Simulation summary

Ta2TiHfSe8 (#2)
functional: r2SCAN+rVV10
unit-cell volume: 274.9 Å³
number of atoms in the cell: 12